formula, symmetry, functional, result
orthorhombic NiIn8Se6, No. 58, r²SCAN+rVV10, cell volume 783.0 Å³; number of formula units Z 2
rhombohedral ZrV2C2, No. 166, DFT (r2SCAN), "cell volume (hexagonal axes, 15 atoms) 177.2 Å³"
Zr2V3Cu, R-3m, PET-OMat-S (machine-learned potential), "cell volume (hexagonal axes, Z = 3) 292.4 Å³"
wurtzite GaSb, P63mc, PET-OMat-S (machine-learned potential), cell volume (Z = 2) 120.1 Å³
In3AlP4, P-43m, hybrid DFT (HSE06), cell volume 194.1 Å³; number of atoms in the cell 8
zinc-blende SiGe, F-43m, PET-OMat-S (machine-learned potential), cell volume 175.6 Å³; number of formula units Z 4
trigonal LaSc2Al3N6, No. 156, DFT (LDA), cell volume 124.0 Å³; number of formula units Z 1; volume per atom 10.33 Å³
tetragonal PrCoMnSi2, No. 119, DFT (PBEsol), cell volume (10 atoms) 147.8 Å³
GaInN2, P3m1, PET-OMAD-S (machine-learned potential), cell volume 161.2 Å³; number of formula units Z 3; volume per atom 13.43 Å³
tetragonal LaPd2SbAs, No. 129, DFT (PBEsol), cell volume 207.0 Å³; number of atoms in the cell 10
tetragonal PbHgTh2N2, No. 99, DFT (r2SCAN), cell volume 140.8 Å³; number of formula units Z 1
monoclinic SrPd9Pt3, No. 12, DFT (r2SCAN), cell volume (26 atoms) 436.0 Å³
triclinic C14H14N4O6, No. 2, rVV10, cell volume 334.5 Å³; number of formula units Z 1
hexagonal NiCo2SiGe, No. 187, DFT (r2SCAN), cell volume 60.03 Å³; number of atoms in the cell 5; volume per atom 12.01 Å³
monoclinic Ir4SbAs3Te4, No. 8, hybrid DFT (HSE06), cell volume 502.8 Å³; number of atoms in the cell 24; volume per atom 20.95 Å³
trigonal Mn5Fe, No. 164, DFT (r2SCAN), cell volume (Z = 1) 81.60 Å³; volume per atom 13.60 Å³
RbCaAs, P4/nmm, r²SCAN+rVV10, cell volume 206.3 Å³; number of formula units Z 2
orthorhombic In2AlP2Sb, No. 44, PET-MAD-S 1.6 (machine-learned potential), cell volume 320.7 Å³; number of atoms in the cell 12
trigonal HfSnS4, No. 156, DFT (LDA), cell volume 128.3 Å³; number of formula units Z 1
TlBiMoO5, P-1, DFT (r2SCAN), cell volume 295.8 Å³; number of atoms in the cell 16
YCuBi2, P4/nmm, PET-MAD-S 1.6 (machine-learned potential), cell volume (8 atoms) 197.3 Å³
GeSi2, I41/amd, PET-OMat-S (machine-learned potential), cell volume 256.5 Å³; number of formula units Z 4
tetragonal Ba3Mo2O7, No. 139, r²SCAN0, cell volume (24 atoms) 353.3 Å³; volume per atom 14.72 Å³
hexagonal Ti3C2Ta, No. 194, SevenNet-0 (machine-learned potential), cell volume (12 atoms) 157.5 Å³
tetragonal MnCo2FeN, No. 123, DFT (PBEsol), cell volume 50.12 Å³; number of atoms in the cell 5
tetragonal PuNiAsN, No. 129, DFT (r2SCAN), cell volume 123.0 Å³; number of formula units Z 2
rhombohedral In2Al5P3Sb4, No. 160, DFT (PBEsol), cell volume (hexagonal axes) 1120 Å³; number of formula units Z 3
rhombohedral CuGeAsS, No. 160, DFT (r2SCAN), "cell volume (hexagonal axes, Z = 3) 240.6 Å³; volume per atom 20.05 Å³"
tetragonal ZrHfO4, No. 115, DFT (PBE), cell volume 68.63 Å³; number of formula units Z 1
trigonal CaMgRh2Si2, No. 164, PET-OMat-S (machine-learned potential), cell volume 106.7 Å³; number of formula units Z 1
GaInNAs, P3m1, DFT (PBE), cell volume (4 atoms) 78.51 Å³
trigonal Li2Sr3Zn2P4, No. 164, r²SCANh, cell volume (11 atoms) 234.9 Å³